According to HISS+SOC, CdAgCuSiS2Te2 in C2 has an electron band mass of 0.21 m₀.
According to vdW-DF2, carbon diselenide in Pbcn (remark: doubtful) has an electron band mass of 1.43 m₀.
According to GLLB-SC, PbBa2F6 in Immm has an electron band mass of 1.10 m₀.
According to r²SCAN, PtScLiSi in F-43m (remark: doubtful) has an electron band mass of 0.79 m₀.